PET-OMat-S (machine-learned potential) predicts that orthorhombic Ca2Mn4N2AsP (#38) (remark: not the ground state) has a volume of the conventional unit cell (20 atoms) of 268.6 Å³ and a volume per atom of 13.43 Å³.